Calculated properties

With r2SCAN+rVV10, we obtain for Bi2Ge2Te5 (space group P-3m1) an electron affinity of the monolayer of 4.63 eV, a layer thickness between outermost atomic planes of 14.97 Å, a relaxation strain of the exfoliated layer of -0.4 %, a bulk interlayer spacing of 17.89 Å and a closest interlayer contact distance of 3.88 Å.